DFT results

Within GGA-PBEsol, hexagonal CuLuGe in P6<sub>3</sub>/mmc is found to have a conventional cell volume of 104.7 Å³ and a number of formula units Z of 2.
Within MACE-MPA-0 (machine-learned potential), cubic Cu<sub>16</sub>AuAg<sub>3</sub>Hf<sub>4</sub> in P-43m is found to have a conventional cell volume (24 atoms) of 338.1 Å³ and a volume per atom of 14.09 Å³.
Within GGA-PBEsol, hexagonal AlB<sub>2</sub> in P6/mmm is found to have a conventional cell volume (3 atoms) of 25.37 Å³.
CuTi2O5 in Cc was studied in r2SCAN+U, where its conventional cell volume (Z = 4) equals 327.7 Å³.
tetragonal GaNaO<sub>2</sub> in I-42d was studied in WC, where its conventional cell volume (Z = 4) equals 208.5 Å³.
AuP2 in C2/c was studied in r²SCAN, where its conventional cell volume (12 atoms) equals 223.6 Å³.
tetragonal ZrTe in P4/nmm was studied in r2SCAN+D3(BJ)-ATM, where its conventional cell volume equals 101.5 Å³ and its number of atoms in the cell equals 4.
tetragonal ZnSc<sub>2</sub>CaN in P4/mmm was studied in r²SCAN, where its conventional cell volume equals 93.65 Å³ and its number of formula units Z equals 1.
Sc3Mo4 in I4/mmm was studied in r²SCAN, where its conventional cell volume (14 atoms) equals 261.6 Å³.
tetragonal RuMgLaBaO<sub>6</sub> in I-4 was studied in r²SCAN, where its conventional cell volume equals 253.2 Å³, its number of atoms in the cell equals 20 and its volume per atom equals 12.66 Å³.
tetragonal AlInF<sub>4</sub> in P4/mbm was studied in r²SCAN, where its conventional cell volume equals 164.2 Å³ and its number of formula units Z equals 2.
Within optB88-vdW, orthorhombic MoTi in Cmmm is found to have a conventional cell volume (4 atoms) of 63.45 Å³ and a volume per atom of 15.86 Å³.
Within r2SCAN+rVV10, monoclinic Al<sub>2</sub>Se<sub>2</sub>S in Cc is found to have a conventional cell volume (Z = 4) of 476.6 Å³.
Within PET-OMat-S (machine-learned potential), cubic PtNiNb<sub>6</sub> in Pm-3 is found to have a conventional cell volume of 136.7 Å³ and a number of formula units Z of 1.
cubic GaLiHf<sub>2</sub> in Fm-3m was studied in PET-MAD-S 1.6 (machine-learned potential), where its conventional cell volume equals 284.8 Å³ and its number of atoms in the cell equals 16.
orthorhombic ZrTe<sub>5</sub> in Cmcm was studied in r2SCAN+rVV10, where its conventional cell volume equals 814.4 Å³ and its number of formula units Z equals 4.
CdZn2S2Se in I-4m2 was studied in r²SCAN, where its conventional cell volume equals 269.7 Å³, its number of atoms in the cell equals 12 and its volume per atom equals 22.48 Å³.
Within vdW-DF3-opt1, hexagonal CuMgP in P-62m is found to have a conventional cell volume (Z = 3) of 130.5 Å³ and a volume per atom of 14.50 Å³.
Within SevenNet-0 (machine-learned potential), triclinic Ba<sub>3</sub>As<sub>3</sub>P<sub>3</sub>N<sub>8</sub>O<sub>6</sub> in P1 is found to have a conventional cell volume of 336.1 Å³ and a number of atoms in the cell of 23.
Within r²SCAN, rhombohedral GaCo<sub>8</sub>Fe<sub>4</sub>Si<sub>3</sub> in R-3m is found to have a conventional cell volume (hexagonal axes) of 531.4 Å³, a number of atoms in the cell of 48 and a volume per atom of 11.07 Å³.
Within PET-OMAD-S (machine-learned potential), Y4P3S in Pm-3m is found to have a conventional cell volume of 172.6 Å³ and a number of atoms in the cell of 8.
monoclinic Fe<sub>2</sub>Se<sub>3</sub>S in Pm was studied in GGA-PBE, where its conventional cell volume equals 95.34 Å³, its number of formula units Z equals 1 and its volume per atom equals 15.89 Å³.
Within r2SCAN+rVV10, monoclinic RaN in C2/m is found to have a conventional cell volume of 421.4 Å³ and a number of formula units Z of 8.
Within r²SCAN, Ba2Ni4Zn3Ga in P-4m2 is found to have a conventional cell volume of 189.1 Å³ and a number of atoms in the cell of 10.
rhombohedral Ga<sub>3</sub>AlP<sub>2</sub>As<sub>2</sub> in R3m was studied in GFN1-xTB (tight binding), where its conventional cell volume (hexagonal axes) equals 545.1 Å³ and its number of formula units Z equals 3.
Within r²SCAN, tetragonal Ni<sub>15</sub>TiSi<sub>4</sub> in P4/mmm is found to have a conventional cell volume (Z = 1) of 211.8 Å³.
Within HSE, orthorhombic ordered FrBr<sub>0.8</sub>I<sub>0.2</sub> in Immm is found to have a conventional cell volume (20 atoms) of 1096 Å³ and a volume per atom of 54.81 Å³.
C15 PbAu<sub>2</sub> was studied in r²SCAN, where its conventional cell volume (Z = 8) equals 521.4 Å³ and its volume per atom equals 21.72 Å³.
Within r2SCAN+U+rVV10, hexagonal GeSb<sub>2</sub>Te<sub>4</sub> in R-3m is found to have a conventional cell volume (hexagonal axes) of 650.2 Å³, a number of formula units Z of 3 and a volume per atom of 30.96 Å³.
Within r2SCAN+U+rVV10, MnWO4 in P2/c is found to have a conventional cell volume of 137.5 Å³ and a number of formula units Z of 2.
Within GGA-PBEsol, orthorhombic Pb<sub>2</sub>Co<sub>3</sub>Fe<sub>3</sub>C<sub>2</sub> in Pmmm is found to have a conventional cell volume (10 atoms) of 114.9 Å³.
trigonal Al<sub>3</sub>Ti<sub>4</sub>C<sub>2</sub> in P3m1 was studied in r²SCAN, where its conventional cell volume (9 atoms) equals 128.2 Å³.